compound & space group & functional & states at the Fermi level [per eV per atom] \\
\hline
Ta5Nb2Co6 & R-3m & DFT (r2SCAN) & 0.99 \\